Computed values

Calculations on Hf3Ti2Al in Cmmm with r²SCAN yield a bulk resistivity times mean free path along the axis where the product is largest of 39.0 ×10⁻¹⁶ Ω m².